Calculated properties

GGA-PBEsol gives SrRhCuGe$_2$ [I$\bar{4}$m2] a total magnetic moment of 0.00 μB per formula unit.

GGA-PBEsol predicts that FeLa$_2$TiO$_6$ [P2$_1$/c] (remark: another spin order may be lower) has a magnetic moment of 4.0 μB/formula unit.

r2SCAN+rVV10 gives NaThS$_2$ [R$\bar{3}$m] a net moment per formula unit of 0.00 μB.

r2SCAN meta-GGA gives Y$_2$Cu$_9$Zn$_8$ [R$\bar{3}$m] a total magnetic moment of 0.00 μB per formula unit.

r2SCAN meta-GGA gives La2Rh5Te3 [P-4m2] a magnetic moment of 2.68 μB/formula unit.

PBE+U predicts that Ca3BiNiO6 [C2/c] (remark: another spin order may be lower) has a total magnetic moment of 1.00 μB/formula unit.

HSE12s predicts that Cs$_2$LiFeCl$_6$ [Fm$\bar{3}$m] (remark: not the ground state) has a total spin moment of 5.0 μB per formula unit.

r2SCAN meta-GGA gives VNi$_6$Rh$_2$ [C2/m] a magnetic moment per formula unit of 4.19 μB.

r2SCAN meta-GGA gives YCu$_2$ [Imma] a magnetic moment per formula unit of 0.00 μB.

r2SCAN+U gives KCuF4 [I4/mcm] a total magnetic moment of 0.00 μB per formula unit.

r2SCAN meta-GGA gives Hg$_4$MnB$_2$O$_6$ [Pnnm] (remark: another spin order may be lower) a magnetic moment per formula unit of 4.97 μB.

mBEEF predicts that CrHfTaC$_3$ [Imm2] (remark: another spin order may be lower) has a magnetic moment of 2.62 μB per formula unit.

r2SCAN meta-GGA predicts that Nb$_6$Si$_2$O$_{11}$ [C2/m] has a net moment per formula unit of 0.00 μB.

r2SCAN+rVV10 predicts that AcRuP [P63/mmc] has a magnetic moment of 0.00 μB per formula unit.

revTPSS gives CoTi [Pm$\bar{3}$m] a total spin moment of 0.90 μB per formula unit.

r2SCAN meta-GGA gives Th$_3$SiPON [R3m] a total magnetic moment of 0.00 μB per formula unit.

r2SCAN meta-GGA predicts that YPd$_4$Au$_3$ [Pmma] has a net moment of 0.00 μB/formula unit.

GGA-PBEsol predicts that MnFePdNi$_9$ [P4mm] (remark: another spin order may be lower) has a magnetic moment per formula unit of 11.97 μB.

r2SCAN+U predicts that AgCuRuO4 [Imma] has a magnetic moment of 2.00 μB/formula unit.

r2SCAN meta-GGA predicts that Cu$_2$CdGeTeS$_3$ [Cm] has a total spin moment of 0.00 μB/formula unit.

MGGAC gives SrCuO$_6$I [P312] a total magnetic moment per formula unit of 0.00 Bohr magnetons.

optB86b-vdW predicts that SnICl [Pnma] has a magnetic moment per formula unit of 0.00 μB.

r2SCAN meta-GGA gives Ca3UZr2N6 [C2/m] a total spin moment per formula unit of 1.01 μB.

r2SCAN+rVV10 gives Bi2NbO5 [P-1] a magnetic moment of 0.00 μB/formula unit.

r2SCAN+U predicts that Cu$_3$V$_2$F$_{12}$·12H$_2$O [P$\bar{1}$] has a magnetic moment of 1.00 μB/formula unit.

PW91 gives CoCu [Cm] (remark: another spin order may be lower) a total spin moment of 1.52 μB/formula unit.

r2SCAN meta-GGA gives Ba$_2$Cr(BO$_3$)$_2$ [C2/m] a total magnetic moment of 0.00 μB per formula unit.

r2SCAN+rVV10 gives RbNaNb$_2$Se$_4$ [P$\bar{3}$m1] a total magnetic moment of 0.00 μB per formula unit.

r2SCAN+rVV10 gives Na$_3$USb$_3$Se$_8$ [R$\bar{3}$m] a net moment per formula unit of 0.00 μB.

r2SCAN+rVV10 gives Bi2Nb3Te5 [I-43m] a magnetic moment of 0.00 μB/formula unit.

r2SCAN meta-GGA predicts that RbHg3CoF9 [P-6c2] (remark: another spin order may be lower) has a net magnetic moment of 3.19 μB/formula unit.

GGA-PBEsol predicts that AgTcO$_4$ [Pmn2$_1$] has a magnetic moment per formula unit of 0.00 μB.